Calculated properties

Nb3MnIr4 in Pmma, #51 was studied in DFT (r2SCAN), where its Nb–Ir nearest-neighbor distance equals 2.71 Å and its Mn–Ir nearest-neighbor distance equals 2.73 Å.
Within r2SCAN+U, CrPO4·H2O in C2/c, #15 is found to have a H–O nearest-neighbor distance of 1.03 Å, a P–O nearest-neighbor distance of 1.52 Å and a Cr–O nearest-neighbor distance of 1.92 Å.
ZnCrPuO6 in P-31c, #163 was studied in r2SCAN+U, where its Cr–O nearest-neighbor distance equals 1.96 Å, its Pu–O nearest-neighbor distance equals 2.02 Å and its Zn–O nearest-neighbor distance equals 2.13 Å.
Within DFT (r2SCAN), B19 MoIr in Pmma is found to have a Mo–Ir nearest-neighbor distance of 2.71 Å.